## Zn2Ag2La (No. 139)
r²SCAN results
elastic tensor component C11: 90.1 GPa
elastic tensor component C12: 60.5 GPa
elastic tensor component C13: 70.6 GPa
elastic tensor component C33: 92.4 GPa
elastic tensor component C44: 28.2 GPa
elastic tensor component C66: 16.7 GPa

## CsFrH2O2 (No. 8)
PET-MAD-S 1.6 (machine-learned potential) results
Voigt–Reuss–Hill shear modulus: 14.15 GPa
VRH Young's modulus: 34.86 GPa
mixing energy relative to FrHO and CsHO in the Cmc21 structure: 9.308 meV/atom
isotropic Poisson ratio (VRH): 0.232
polycrystalline longitudinal sound velocity: 2.695 km s⁻¹
transverse sound velocity v_t of the polycrystalline aggregate: 1.592 km s⁻¹

## Ti3In2S8 (No. 12)
r²SCAN results
elastic tensor component C11: 107 GPa
elastic tensor component C12: 50.2 GPa
elastic tensor component C13: 48.5 GPa
elastic tensor component C22: 124 GPa
elastic tensor component C23: 37.7 GPa
elastic tensor component C33: 116 GPa

## LaP7 (No. 14), carbon on the phosphorus site
the study of a defect (r2SCAN, against HSE06's band edges) results
formation energy of the defect with the Fermi level at mid-gap, under growth conditions that favour it: 1.69 eV

## Np2YNa3S6 (No. 12)
r²SCAN results
electron effective mass m_e* along the a direction: 0.34 m_e
effective mass of electrons along the crystallographic b axis: 0.35 m_e
effective electron mass along c*: 0.76 m_e

## Cu2SrGeS4 (No. 154)
r²SCAN results
theoretical smallest direct gap: 1.55 eV

## MgZrNi2 (P4/mmm)
r²SCAN results
bare plasma frequency ω_pl: 5.37 eV
v_F,rms: 5.13 ×10⁵ m/s
figure of merit ρ_0λ: 9.00 ×10⁻¹⁶ Ω m²
min. plasma freq.: 5.27 eV
ħω_p (max): 5.55 eV
ρλ product along the best axis: 7.92 ×10⁻¹⁶ Ω m²

## GeV2O6 (C2/m)
r2SCAN+U results
formation energy per atom: -2.24 eV/atom

## Ba2Cu2AsP (P-6m2)
r²SCAN results
bare plasma frequency ω_pl: 1.23 eV
v_F,rms: 3.69 ×10⁵ m/s
figure of merit ρ_0λ: 127 ×10⁻¹⁶ Ω m²
min. plasma freq.: 0.79 eV
ħω_p (max): 1.40 eV
ρλ product along the best axis: 103 ×10⁻¹⁶ Ω m²

## NaV2O4 (C2/c)
r2SCAN+U results
formation energy per atom: -2.40 eV/atom

## HfMg (No. 164)
r²SCAN results
reflectivity at 450 nm: 58 %
reflectivity at 550 nm: 64 %
reflectivity at 633 nm: 63 %
reflectivity at 650 nm: 62 %

## film of Tl on a-HfSiO4
r2SCAN with HSE06 band edges results
remark: a learned potential made the glass; doubtful
E_F − E_v at the interface: 4.933 eV

## Sn7Pd2Sr3 (No. 65)
r²SCAN results
bare plasma frequency ω_pl: 4.42 eV
v_F,rms: 6.76 ×10⁵ m/s
figure of merit ρ_0λ: 17.8 ×10⁻¹⁶ Ω m²
min. plasma freq.: 2.83 eV
ħω_p (max): 5.10 eV
ρλ product along the best axis: 13.7 ×10⁻¹⁶ Ω m²

## Ag2CdSnSe2S2 (Fmm2)
HSE06 + spin-orbit coupling results
intrinsic S at 600 K: -469 μV/K
intrinsic S at 900 K: -325 μV/K

## CoEr6Br10 (No. 2)
r2SCAN+rVV10 shifted to the HSE06 gap results
refractive index in the long-wavelength limit: 2.52
electronic part of the relative permittivity (ε_el): 6.35
refractive index at a wavelength of 589 nm: 2.44
long-wavelength birefringence: 0.231
Δn at 589 nm: 0.358
lowest photon energy with direct absorption coefficient α_dir ≥ 1 μm⁻¹: 0.71 eV

## (30-32) In3Ni2Ca3 surface (No. 189), NSP calculation
r²SCAN results
remark: perhaps lowered by a distortion
surface formation energy: 0.76 J m⁻²

## wurtzite ZnS (No. 186), fluorine on the sulfur site
DD-RSH-CAM results
(+1/-1) transition level above the valence band: 3.11 eV
(+1/-1) transition level below the conduction band: 1.05 eV

## perovskite USrO3
r2SCAN+U results
U–O nearest-neighbor distance: 2.24 angstrom
Sr–O nearest-neighbor distance: 2.50 angstrom

## Al3AuIn3Ge2 (No. 189)
HSE results
bulk modulus B_0: 71 GPa

## PtGe2 (No. 58)
r²SCAN results
a-axis resistivity at 300 K: 33 micro-ohm cm
b-axis resistivity at 300 K: 19 micro-ohm cm
electrical resistivity along the c axis at 300 K: 41 micro-ohm cm
expt.: resistivity = 28.2 μΩ cm

## Sr3IrZn3 (C2/m)
r²SCAN results
mean Bader charge on strontium atoms: 1.27 e
mean Bader charge on iridium atoms: -1.69 e
mean Bader charge on zinc atoms: -0.71 e

## half-Heusler TiPtGe (F-43m), N on Ge's site
r2SCAN with HSE06 band edges results
no. of unpaired e⁻ (charge +1): 0.00
no. of unpaired e⁻ (charge 0): 1
no. of unpaired e⁻ (charge -1): 0.00
no. of unpaired e⁻ (charge -2): 1
no. of unpaired e⁻ (charge -3): 0.00

## SnCu2Sc2 (No. 127)
PET-MAD-S 1.6 (machine-learned potential) results
V/N: 17.9 Å3/atom

## SrCa2MgBr8 (P2/m)
r2SCAN+rVV10 results
convex hull distance ΔE_hull: 40 meV/atom
cohesive energy E_c: 3.81 eV/atom
mass density: 3.64 g/cm^3

## Zn2SiO4 (Pbca)
r²SCAN results
one-dimensional rms displacement of Zn atoms at 298 K: 0.088 angstrom
one-dimensional rms displacement of Si atoms at 298 K: 0.070 angstrom
one-dimensional rms displacement of O atoms at 298 K: 0.088 angstrom

## ordered FeRh3Al1.5Ga0.5 (No. 107)
PET-OMat-S (machine-learned potential) results
V/N: 13.6 Å3/atom

## CaFe5O7 (P21/m)
r2SCAN+U results
hole effective mass along the c axis: 2.3 m_e

## Pd2Si (No. 189)
r²SCAN results
energy of the highest-frequency phonon mode: 51 meV

## PuCaCsBr6 (No. 163)
r2SCAN+rVV10 results
convex hull distance ΔE_hull: 47 meV/atom
cohesive energy E_c: 3.81 eV/atom
mass density: 4.05 g/cm^3
DFT+SOC formation energy: -2.058 eV/atom

## CuYSe2 (No. 10), iron on the copper site
r2SCAN with HSE06 band edges results
(+2/+1) double donor level above the valence band: 0.10 eV
(+2/+1) double donor level below the conduction band: 1.51 eV
(+1/0) donor level above the valence band: 0.90 eV
(+1/0) donor level below the conduction band: 0.71 eV

## NiCaCN (No. 129)
GGA-PBEsol results
formation energy per atom: -0.59 eV/atom

## Pt2Rh4Mg2B (No. 139)
r²SCAN results
electric field gradient V_zz at Mg: -0.10 ×10²¹ V/m²
asymmetry parameter of the electric field gradient at Mg: 0.00
magnitude of e²qQ/h at the Mg site: 0.497 MHz
highest zero-field quadrupole resonance frequency of the Mg nuclei: 0.149 MHz
electric field gradient V_zz at Rh: -3.58 ×10²¹ V/m²
asymmetry parameter of the electric field gradient at Rh: 0.57